r2SCAN meta-GGA predicts that a (110)-oriented Ca2YAg surface (P4mm) (t_film = 12.9 Å) has a work function of 2.9 eV.

r2SCAN meta-GGA predicts that a (100)-oriented MnAl10 surface (Fd-3m) (terminated by 4 Al over Al) has a work function of 4.2 eV.

r2SCAN meta-GGA gives a (100)-oriented Ni2SnP surface (Pnma) (terminated by Sn over Ni) a work function of 4.5 eV.

r2SCAN meta-GGA gives a (221)-oriented L12 Co3Pt surface a work function of 4.8 eV.